| Compound | Functional | Spin moment at the Eu site [μ_B] | Spin moment at the Fe site [μ_B] |
|---|---|---|---|
| EuIG garnet | r2SCAN | 6.02 | 3.78 |